Computed values

Ba3In2P4 in C2/c, monoclinic, substitutional carbon on the phosphorus site, site 8f at 0.16 0.09 0.57 / HSE / ε(3+/2+) − Ev: 0.06 eV / Ec − ε(3+/2+): 1.76 eV / ε(0/1-) − Ev: 0.56 eV / Ec − ε(0/1-): 1.26 eV
Ga2S2Te in I41md, tetragonal, substitutional fluorine on the sulfur site / HSE / ε(1+/1-) − Ev: 1.62 eV / Ec − ε(1+/1-): 1.40 eV
Al2Se3 in Cc, Al on Se's site, site 4a at 0.15 0.25 0.89 / HSE (remark: further charges may be stable) / ε(3+/2+) − Ev: 0.50 eV / Ec − ε(3+/2+): 2.47 eV / ε(2+/1+) − Ev: 0.71 eV / Ec − ε(2+/1+): 2.26 eV / ε(1+/0) − Ev: 1.43 eV / Ec − ε(1+/0): 1.54 eV
α-Al2O3 in R-3c, Ge on Al's site next to N on O's site / HSE (remark: Ge_Al–N_O(+4) may not be converged) / ε(4+/2+) − Ev: 0.51 eV / Ec − ε(4+/2+): 7.59 eV
ordered AgTe0.5S1.5 in Cc, monoclinic, tellurium vacancy / r2SCAN with HSE06 band edges (remark: further charges may be stable) / ε(2-/3-) − Ev: 1.70 eV / Ec − ε(2-/3-): 0.58 eV / ε(3-/4-) − Ev: 1.83 eV / Ec − ε(3-/4-): 0.44 eV
C6H5K2NaO7 in P-1, F on O's site, site 2i at 0.41 0.09 0.2 / HSE / ε(1+/1-) − Ev: 2.86 eV / Ec − ε(1+/1-): 3.38 eV
Sr2BiScO6 in P21/c, N on O's site, site 4e at 0.33 0.21 0.04 / r2SCAN with HSE06 band edges / ε(3+/2+) − Ev: 1.11 eV / Ec − ε(3+/2+): 2.60 eV / ε(0/1-) − Ev: 2.26 eV / Ec − ε(0/1-): 1.45 eV
La3O6Y in Ia-3, cubic, yttrium on the lanthanum site / r2SCAN with HSE06 band edges / ε(1+/0) − Ev: 0.53 eV / Ec − ε(1+/0): 3.99 eV
As4Ca3Ge2 in P21/c, monoclinic, substitutional tin on the arsenic site, site 4e at 0.49 0.2 0.77 / r2SCAN with HSE06 band edges / ε(0/1-) − Ev: 0.49 eV / Ec − ε(0/1-): 0.73 eV
CuAu-I ordered In0.5Ga0.5As, vacancy–silicon complex (V_Ga–Si_In), an ordered alloy / HSE (remark: Si_In–v_Ga can rearrange into a lower defect) / ε(1-/2-) − Ev: 0.37 eV / Ec − ε(1-/2-): 0.26 eV
ordered AgGa0.5Al0.5O2 in P-3m1, trigonal, substitutional silicon on the gallium site / DD-RSH-CAM / ε(1+/0) − Ev: 3.02 eV / Ec − ε(1+/0): 0.06 eV
ordered ZnGeAs0.5P1.5 in C2, monoclinic, substitutional iron on the zinc site / r2SCAN with HSE06 band edges / ε(1+/0) − Ev: 0.16 eV / Ec − ε(1+/0): 1.64 eV / ε(0/1-) − Ev: 0.94 eV / Ec − ε(0/1-): 0.86 eV
GaLa3Se7Zn in P63, hexagonal, gallium vacancy / HSE / ε(1-/3-) − Ev: 1.21 eV / Ec − ε(1-/3-): 1.25 eV
Si2N2O (disilicon dinitride oxide) in Cmc21, orthorhombic, hydrogen–phosphorus complex (H_i–P_Si) / HSE / ε(0/2-) − Ev: 5.25 eV / Ec − ε(0/2-): 1.36 eV
Hf3O12Y4 in P-1, triclinic, yttrium on the hafnium site, site 2i at 0.11 0.14 0.91 / HSE / ε(1+/1-) − Ev: 0.93 eV / Ec − ε(1+/1-): 5.19 eV
ordered Hf0.5Zr0.5O2 in Pc, monoclinic, substitutional magnesium on the hafnium site, an ordered alloy / HSE (remark: the host may rearrange around Mg_Hf(0)) / ε(0/1-) − Ev: 1.01 eV / Ec − ε(0/1-): 4.57 eV
chalcopyrite copper aluminum diselenide in I-42d, tetragonal, substitutional fluorine on the selenium site / HSE / ε(1+/1-) − Ev: 1.64 eV / Ec − ε(1+/1-): 0.64 eV
Li3NbO4 (lithium orthoniobate) in P2/c, monoclinic, oxygen self-interstitial / r2SCAN with HSE06 band edges / ε(1+/0) − Ev: 1.25 eV / Ec − ε(1+/0): 4.23 eV / ε(0/2-) − Ev: 3.62 eV / Ec − ε(0/2-): 1.86 eV
CdCN2 (cadmium cyanamide) in R-3m, rhombohedral, cadmium self-interstitial / HSE (remark: further charges may be stable) / ε(2+/0) − Ev: 1.17 eV / Ec − ε(2+/0): 2.46 eV
antifluorite sodium selenide, substitutional magnesium on the sodium site / r2SCAN+rVV10 with HSE06 band edges / ε(1+/0) − Ev: 2.96 eV / Ec − ε(1+/0): 0.09 eV
AlNOZn in Pmc21, orthorhombic, substitutional carbon on the oxygen site / r2SCAN with HSE06 band edges / ε(1-/2-) − Ev: 3.03 eV / Ec − ε(1-/2-): 0.41 eV
RbZn2(HPO4)(PO4) in P-1, In on Zn's site, site 2i at 0.31 0.39 0.89 / r2SCAN with HSE06 band edges / ε(1+/1-) − Ev: 4.01 eV / Ec − ε(1+/1-): 1.94 eV
SrSc2F8 in C2/m, Sc on Sr's site / DD-RSH-CAM / ε(1+/0) − Ev: 9.28 eV / Ec − ε(1+/0): 2.67 eV / ε(0/1-) − Ev: 11.07 eV / Ec − ε(0/1-): 0.87 eV
2H-molybdenum diselenide in P63/mmc, hexagonal, substitutional fluorine on the selenium site / r2SCAN+rVV10 with HSE06 band edges / ε(1+/0) − Ev: 0.76 eV / Ec − ε(1+/0): 0.63 eV / ε(0/1-) − Ev: 1.36 eV / Ec − ε(0/1-): 0.03 eV